Simulation summary

1. Rb2GeS3 [No. 12], S-site P (P_S), Wyckoff site 4g, x = 0, y = 0.26, z = 0: r2SCAN+rVV10 with HSE06 band edges 300 K emission peak width (FWHM) for capture of a VBM hole by the -1 charge state 0.44 eV
2. PdGeS3 [No. 12], Ge on the S site (Ge_S), atomic position 4i: 0.42, 0, 0.71: r2SCAN+rVV10 with HSE06 band edges (remark: further charges may be stable) emission linewidth at 300 K for electron capture by the +1 charge state 0.42 eV
3. tetragonal BaTiO3 [No. 99], Ba-site Ni (Ni_Ba): r2SCAN with HSE06 band edges (remark: further charges may be stable; By its imaginary polar vibration the perfect crystal would distort at 0 K, and these numbers are for the undistorted form) emission linewidth at 300 K for electron capture by the +1 charge state 0.59 eV
4. double perovskite La2MgGeO6, O-site N (N_O): r2SCAN with HSE06 band edges emission linewidth at 300 K for electron capture by the 0 charge state 0.61 eV
5. PbTiO3 [C2/c], F on O's site, site 8f at 0.14 0.22 0.85: r2SCAN with HSE06 band edges (remark: further charges may be stable) 300 K emission peak width (FWHM) for capture of a VBM hole by the 0 charge state 0.61 eV
6. Ca2HfZrO6 [No. 14], vacancy on the Ca sublattice (V_Ca): r2SCAN with HSE06 band edges (remark: further charges may be stable) emission linewidth at 300 K for electron capture by the -1 charge state 0.69 eV
7. orthorhombic-I ZrO2 [No. 61], O-site N (N_O), 8c site (0.0, 0.02, 0.74): r2SCAN with HSE06 band edges (remark: further charges may be stable) emission linewidth at 300 K for electron capture by the 0 charge state 0.69 eV
8. Mg2HgSe3 [No. 9], Hg-site Li (Li_Hg): r2SCAN+rVV10 with HSE06 band edges (remark: further charges may be stable) emission linewidth at 300 K for electron capture by the 0 charge state 0.39 eV
9. tetragonal LiBO2, O-site Cl (Cl_O): r2SCAN with HSE06 band edges 300 K emission peak width (FWHM) for capture of a VBM hole by the -1 charge state 1.35 eV
10. ceria (CeO2) [Fm-3m], interstitial Mo: r2SCAN with HSE06 band edges (remark: further charges may be stable) emission linewidth at 300 K for electron capture by the +3 charge state 0.32 eV
11. Cs2Te3 [Cmc21], Cs vacancy, site 4a at 0 0.08 0: r2SCAN+rVV10 with HSE06 band edges emission linewidth at 300 K for electron capture by the 0 charge state 0.22 eV
12. tetragonal ZnF2, Zn-site Sc (Sc_Zn): r2SCAN with HSE06 band edges (remark: further charges may be stable) 300 K emission peak width (FWHM) for capture of a VBM hole by the 0 charge state 0.77 eV